DFT results

Mg<sub>3</sub>MnS<sub>4</sub> (P-43m, #215)
functional: HSE
cell volume (8 atoms): 180.9 Å³
volume per atom: 22.61 Å³

Lu<sub>2</sub>RuC<sub>2</sub> (Pnma, #62)
functional: r²SCAN
cell volume (Z = 4): 298.8 Å³